Calculations on tetragonal Fe₄Co₂SnSi (space group P-4m2, #115) with DFT-r2SCAN yield a magnitude of m_s(Co) with SOC of 1.37 Bohr magnetons and a spin contribution to the total magnetic moment with SOC of 12.00 μB per formula unit.

With r²SCAN+rVV10, we obtain for monoclinic Cs₃Ba₂UTe₆ (space group C2/m, #12) a magnitude of m_s(U) with SOC of 1.51 Bohr magnetons.

Calculations on cubic UPdCu₄ (space group F-43m, #216) with DFT-r2SCAN yield a magnitude of m_s(U) with SOC of 1.86 Bohr magnetons.

Calculations on monoclinic Fr₃TiTe₃ (space group C2/m, #12) with r²SCAN+rVV10 yield a magnitude of m_s(Ti) with SOC of 0.47 Bohr magnetons.

Calculations on monoclinic Eu₃U₂O₁₀ (space group C2/m, #12) with DFT-r2SCAN yield a magnitude of m_s(Eu) with SOC of 6.09 Bohr magnetons, a magnitude of m_s(U) with SOC of 0.20 Bohr magnetons and a spin contribution to the total magnetic moment with SOC of 18.86 μB per formula unit.

With r²SCAN+U, we obtain for orthorhombic Bi₃MnO₆ (space group Cmc2₁, #36) a magnitude of m_s(Mn) with SOC of 3.28 Bohr magnetons and a spin contribution to the total magnetic moment with SOC of 3.99 μB per formula unit.

With DFT-r2SCAN, we obtain for rhombohedral TaW₂Fe₉ (space group R-3m, #166) a magnitude of m_s(Ta) with SOC of 0.49 Bohr magnetons, a magnitude of m_s(Fe) with SOC of 2.51 Bohr magnetons and a spin contribution to the total magnetic moment with SOC of 20.63 μB per formula unit.

Calculations on monoclinic Tl₄PuS₄ (space group C2/m, #12) with r²SCAN+rVV10 yield a magnitude of m_s(Pu) with SOC of 3.85 Bohr magnetons and a spin contribution to the total magnetic moment with SOC of 3.87 μB per formula unit.

With r²SCAN+rVV10, we obtain for monoclinic Cs₃Y₂ZrTe₆ (space group C2/m, #12) a magnitude of m_s(Zr) with SOC of 0.52 Bohr magnetons.

Calculations on monoclinic TlMnVBr₆ (space group C2, #5) with r²SCAN+U+rVV10 yield a magnitude of m_s(Mn) with SOC of 4.54 Bohr magnetons, a magnitude of m_s(V) with SOC of 1.87 Bohr magnetons and a spin contribution to the total magnetic moment with SOC of 7.00 μB per formula unit.

With DFT-r2SCAN, we obtain for hexagonal Ti₆FeSb₂ (space group P-62m, #189) a magnitude of m_s(Fe) with SOC of 1.49 Bohr magnetons and a spin contribution to the total magnetic moment with SOC of 0.74 μB per formula unit.

Calculations on Na2US3 (space group C2/m) with DFT-r2SCAN yield a magnitude of m_s(U) with SOC of 1.79 Bohr magnetons and a spin contribution to the total magnetic moment with SOC of 1.88 μB per formula unit.